First-principles data

With DFT (r2SCAN), we obtain for AlAgV (P4/nmm, No. 129) a total magnetic moment per formula unit of 0.00 μB.
With r2SCAN+rVV10, we obtain for TiPdS<sub>2</sub> (P2<sub>1</sub>/m, No. 11) a total magnetic moment per formula unit of 0.00 μB.
Calculations on Na3Hg2 (P42/mnm) with DFT (r2SCAN) yield a total magnetic moment per formula unit of 0.00 μB.
Calculations on Ti<sub>7</sub>N<sub>3</sub> (R3m, No. 160) with DFT (r2SCAN) yield a total magnetic moment per formula unit of 0.00 μB.
Calculations on Mg<sub>2</sub>PI (R-3m, No. 166) with r2SCAN+rVV10 yield a total magnetic moment per formula unit of 0.00 μB.
Calculations on C<sub>2</sub>NS<sub>2</sub>Cl<sub>3</sub> (P-1, No. 2) with r2SCAN+D3 yield a total magnetic moment per formula unit of 0.00 μB.
With r2SCAN+rVV10, we obtain for HfCl<sub>4</sub> (P2/c, No. 13) a total magnetic moment per formula unit of 0.00 μB.
Calculations on L11 CuNi (R-3m) with TM (remark: doubtful) yield a total magnetic moment per formula unit of 0.05 μB.
With hybrid DFT (HSE06), we obtain for VMnO<sub>3</sub> (R-3, No. 148) (remark: other calculations of this phase find no net moment) a total magnetic moment per formula unit of 4.0 μB.
Calculations on TlSbO<sub>3</sub> (P6<sub>3</sub>22, No. 182) with r2SCAN+rVV10 yield a total magnetic moment per formula unit of 0.00 μB.
With DFT (PBEsol), we obtain for K<sub>2</sub>O (Pnma, No. 62) a total magnetic moment per formula unit of 0.00 μB.
Calculations on FeCr<sub>4</sub> (C2/m, No. 12) with DFT (r2SCAN) yield a total magnetic moment per formula unit of 0.00 μB.
Calculations on CoPd<sub>7</sub> (Fm-3m, No. 225) with r2SCAN+rVV10 yield a total magnetic moment per formula unit of 5.01 μB.
With r2SCANh, we obtain for K2TiTe3 (Cmc21) a total magnetic moment per formula unit of 0.00 μB.
Calculations on D03 NiFe<sub>3</sub> with DFT (PBEsol) yield a total magnetic moment per formula unit of 8.44 μB.
Calculations on CuMg<sub>16</sub>Ge<sub>16</sub>Sb<sub>31</sub> (P2, No. 3) with HSEsol yield a total magnetic moment per formula unit of 0.00 μB.
With sX-LDA, we obtain for H<sub>2</sub>Mn<sub>2</sub>O<sub>3</sub> (P-3m1, No. 164) (remark: not the ground state) a total magnetic moment per formula unit of 10.00 μB.
With r2SCAN+U, we obtain for RuCoLa<sub>2</sub>O<sub>6</sub> (R-3, No. 148) (remark: the magnetic order is undecided) a total magnetic moment per formula unit of 0.00 μB.
With DFT (r2SCAN), we obtain for NiBa<sub>2</sub>Se (Cmcm, No. 63) (remark: the magnetic order is undecided) a total magnetic moment per formula unit of 0.2 μB.
Calculations on rhombohedral NiF<sub>3</sub> (R-3c, No. 167) with BLYP yield a total magnetic moment per formula unit of 1.0 μB.
Calculations on In<sub>2</sub>Se<sub>3</sub> (R3m, No. 160) with r2SCANh yield a total magnetic moment per formula unit of 0.00 μB.
With hybrid DFT (HSE06), we obtain for BeLi<sub>2</sub>SiO<sub>4</sub> (Pc, No. 7) a total magnetic moment per formula unit of 0.00 μB.
With PBE+U, we obtain for Cs<sub>3</sub>B<sub>2</sub>V<sub>3</sub>O<sub>12</sub> (P-62m, No. 189) a total magnetic moment per formula unit of 0.00 μB.
With DFT (r2SCAN), we obtain for Li3Ta2VO9 (P3c1) a total magnetic moment per formula unit of 0.00 μB.